Calculated properties

## AlMn2Gd2 in Cmce, no. 64
PBE+U results
remark: another spin order may be lower
net magnetic moment per f.u.: 9.80 Bohr magnetons

## MnLaGe3 in P6_3/mmc, no. 194
r²SCAN results
net magnetic moment per f.u.: 3.12 Bohr magnetons

## Ga4Li3SbTe6 in R3, no. 146
r²SCAN results
net magnetic moment per f.u.: 0.00 Bohr magnetons

## Ni3W2Si in P6_3/mmc, no. 194
GGA-PBE results
net magnetic moment per f.u.: 0.00 Bohr magnetons

## Ir7Lu3B2 in I4/mmm, no. 139
r²SCAN results
net magnetic moment per f.u.: 0.00 Bohr magnetons

## FeInCu2Se4 in I-42m, no. 121
GGA-PBEsol results
remark: other calculations of this phase find no net moment
net magnetic moment per f.u.: 3.94 Bohr magnetons

## Cs3RhF6 in C2/m
r²SCAN results
net magnetic moment per f.u.: 0.00 Bohr magnetons

## Zr12Pb5N8 in P-6m2, no. 187
r²SCAN results
net magnetic moment per f.u.: 0.00 Bohr magnetons